DFT results

Formula	Symmetry	Functional	Remark	Result
NiAg	I4_1/amd, no. 141	PBE	-	total spin moment per formula unit 0.2 μB
LaCoSi	P4/nmm	PBEsol	-	total magnetic moment 0.23 μB/formula unit
Bi5Cu4S10	C2/m, no. 12	PBEsol	-	net moment 0.00 μB per formula unit
ruthenium monosilicide (RuSi)	Pnma, no. 62	r2SCAN+rVV10	-	total spin moment 0.00 μB/formula unit
half-Heusler ZrIrAs	F-43m, no. 216	PBE	-	net moment per formula unit 0.00 μB
Cr2VO5	Cmcm, no. 63	r2SCAN	-	total magnetic moment per formula unit 7.00 μB
Tl2CoI4	P21/m	r2SCAN+U+rVV10	-	magnetic moment 0.00 μB/formula unit
TaCo2B4	Immm, no. 71	r2SCAN	-	net moment per formula unit 0.00 μB
Ra2Pb(BO3)2	C2/m	r2SCAN	-	magnetic moment per formula unit 0.00 μB
CrTi2Se4	C2/m, no. 12	r2SCAN	-	magnetic moment per formula unit 5.99 μB
Sr5Bi3	P63/mcm	r2SCAN+rVV10	-	magnetic moment 1.0 μB per formula unit
LaY2Pd	Cmcm, no. 63	r2SCAN	-	magnetic moment per formula unit 1.19 μB
Zr3VS2Se6	P3m1, no. 156	HSE06	another spin order may be lower	net moment 1.00 μB per formula unit
Na2HfTeO6	R-3, no. 148	r2SCAN+rVV10	-	net magnetic moment 0.00 μB per formula unit
EuPtSbO6	P-31c	r2SCAN	-	net magnetic moment 6.00 μB/formula unit
Ni3InSn4Sb	P-3m1	r2SCAN	-	magnetic moment 0.00 μB per formula unit
Pt4Ga3I	P4/mmm, no. 123	r2SCAN+rVV10	-	magnetic moment per formula unit 0.00 μB
Ag2CoAlF7	P-1, no. 2	r2SCAN+U	-	magnetic moment 0.00 μB/formula unit
Sn2Ta2O7	I41md	r2SCAN	-	total spin moment 0.00 μB/formula unit
ZnBe2S3	Cmc21	r2SCAN	-	total spin moment 0.00 μB/formula unit
ThCo2Ni3	Cmmm, no. 65	r2SCAN	-	magnetic moment per formula unit 3.43 μB
Nb5Mo5Si6	Cm, no. 8	r2SCAN	-	total spin moment 0.00 μB/formula unit
Sr2LaTi2O7	Cm, no. 8	r2SCAN+U	-	total spin moment 1.00 μB per formula unit
La3Re2N7	I4/mmm	r2SCAN	-	magnetic moment 0.00 μB/formula unit
TiCoAl2	Fm-3m	PBE	another spin order may be lower	magnetic moment per formula unit 1.42 μB
Na2MnSnS4	C2, no. 5	r2SCAN+rVV10	-	total spin moment 0.00 μB per formula unit
AuIrO4	P4_2/m, no. 84	r2SCAN	the magnetic order is undecided	total spin moment per formula unit 0.89 μB
LiPt2H7	I4/mmm, no. 139	r2SCAN	-	net magnetic moment 0.00 μB/formula unit
CaNi4O8	R-3m, no. 166	r2SCAN+U+rVV10	-	net magnetic moment 0.00 μB/formula unit
Ca2Tb3Si3	P6_3/mcm, no. 193	r2SCAN	4f moments left out	net moment 0.90 μB/formula unit
CsMnF4	P4/mbm, no. 127	r2SCAN	the magnetic order is undecided	net moment per formula unit 4.00 μB
Ni2Mo3O8	P63mc	r2SCAN+U	the magnetic order is undecided	total magnetic moment per formula unit 4.00 μB